Simulation summary

r2SCAN meta-GGA predicts that AlBa₂LiGe₂ (Ibam, No. 72) has a plasma frequency of 0.96 eV, a rms Fermi velocity of 3.71 ×10⁵ m/s, a resistivity times mean free path of 212 ×10⁻¹⁶ Ω m², a lowest plasma frequency of 0.54 eV, a highest plasma frequency of 1.15 eV and a resistivity times mean free path along best axis of 161 ×10⁻¹⁶ Ω m². r2SCAN meta-GGA predicts that RuTiGe (Ima2, No. 46) has a plasma frequency of 1.69 eV, a rms Fermi velocity of 2.34 ×10⁵ m/s, a resistivity times mean free path of 43.3 ×10⁻¹⁶ Ω m², a lowest plasma frequency of 1.25 eV, a highest plasma frequency of 2.33 eV and a resistivity times mean free path along best axis of 24.7 ×10⁻¹⁶ Ω m².